formula, symmetry, method, result
Ag-Zn-Sn compound Ag7Zn5Sn, Imm2, r²SCAN, energy above hull 46 meV/atom; cohesive energy 2.36 eV/atom; states at Fermi level 0.27 per eV per atom; unenhanced Sommerfeld coefficient 8.2 mJ/(mol K²); density 9.05 g/cm³; formation energy with spin-orbit coupling 0.007 eV/atom
scandium manganese gallium germanide (ScMn6Ga2Ge4), P-6m2, r²SCAN, energy above hull 43 meV/atom; cohesive energy 3.70 eV/atom; states at Fermi level 0.55 per eV per atom; unenhanced Sommerfeld coefficient 16.8 mJ/(mol K²); density 6.90 g/cm³